r2SCAN+rVV10 gives KPt2Te3 in R-3m, #166 a bulk modulus B0 of 31 GPa.